r2SCAN run on Li3TaO4 (P2/c) finished: formation energy = -2.71 eV/atom
PBEsol run on triclinic ordered HfTiTe₁.₅Se₁.₅ (P1̄, triclinic), 2 + 2 superlattice finished: formation energy = -1.00 eV/atom
SCAN+rVV10 run on trigonal KCdSbCl₆ (P312, trigonal) (remark: doubtful: it includes the strain energy of another functional's geometry) finished: formation energy = -1.41 eV/atom
HSE06 run on cubic Mg₆Si₂NF (Fm3̄m, cubic) (remark: doubtful: it includes the strain energy of another functional's geometry) finished: formation energy = -0.67 eV/atom